DFT results

[r2SCAN+rVV10] P6_3/mcm Hf5Al3N (0001)/P6_3mc CdS (10-10) junction: shortest film–substrate distance = 2.53 Å, dipole-induced potential shift at the interface = -1.55 eV
[HSE06] BiInO3 (Pna21): computed band gap = 4.2 eV
[r2SCAN+rVV10 shifted to the HSE06 gap] Rb2PuCl5 (Pnma): refractive index na at 589 nm = 1.69, refractive index along the b axis at 589 nm = 1.71, real part of the refractive index for E ∥ c at 589 nm = 1.69
[r2SCAN] ordered Mg0.4Cd0.4Hg0.2Se (Imm2): directionally averaged hole effective mass (harmonic mean) = 0.356 m_e
[r2SCAN] Pd7BiSb2 (I4/mmm): heat of formation = -0.3 eV per atom
[HSE06] Sr3SiO (Pnma), hydrogen at an interstitial site: (+/-) CTL above the VBM = 0.57 eV, (+/-) CTL below the CBM = 0.13 eV
[r2SCAN+U] BaMn8O16 (P2/c): me* = 4.90 m_e
[HSE06] ZnMoO4 (P-1), (010) slab, top layer a half layer of O, then ZnO (out of Zn2MoO2), Mo, O, a half layer of O and 2 O, from the bulk band edges: surface ionization energy = 8.7 eV
[r2SCAN shifted to the HSE06 gap] Ac2AgPuO8 (P-1): index of refraction at 589 nm along a principal axis tilted 41° from a = 2.13, principal index of refraction at λ = 589 nm with vibration direction 26° from c = 2.58, RI at 589 nm (vibration direction 50° from b) = 2.67
[r2SCAN] NiPt3 (Pnma): normalized volume derivative of the magnetic moment, (V/M)(dM/dV) = 0.62, K = 230 GPa
[r2SCAN+rVV10] K2VS3 (P-1): E(VB) − E(VB−1) = 1.18 eV
[LDA] Sc2NiAl (P4/mmm), (110) slab, 9.1 Å thick: near-Fermi-level density of states (DOS, window half-width ≈ 0.2 eV) = 0.851 states/eV per atom
[r2SCAN] CaAuInGa (C2/m): second-order elastic constant C11 = 121 GPa, second-order elastic constant C12 = 44.5 GPa, second-order elastic constant C13 = 36.3 GPa, second-order elastic constant C22 = 127 GPa, second-order elastic constant C23 = 52.5 GPa, second-order elastic constant C33 = 105 GPa
[r2SCAN] Cu2Si (C2/m): unscreened Drude plasma energy = 6.34 eV, smallest principal Drude plasma energy ħω_p = 5.53 eV, lowest plasmon energy = 18.19 eV, plasmonic figure of merit −ε′/ε″ at 633 nm = 0.25, fraction of incident sunlight absorbed by an opaque specimen = 33 %, luminous transmittance of a 10 nm thick film = 18 %
[r2SCAN] Pt2CuB2 (I4/mmm): B NQCC (absolute value) = 0.906 MHz, B NQR frequency ν_NQR (highest line) = 0.453 MHz
[r2SCAN] TlFeS2 (C2/m), (100) surface, 5.0 Å film: ⟨dNN⟩ = 2.392 Å, vertical distance between the film's topmost and bottommost nuclei = 3.600 Å, smallest interatomic separation = 2.203 Å